At the DFT (PBEsol) level, C1 K1 N1 Te1 (Pbcm) shows a unit cell volume of 398.0 Å³, a number of atoms in the cell of 16 and a volume per atom of 24.88 Å³.
At the hybrid DFT (HSE06) level, titanium lithium arsenide (Ti$_{6}$LiAs$_{2}$) (P$\bar{6}$2m) shows a unit cell volume (9 atoms) of 139.9 Å³.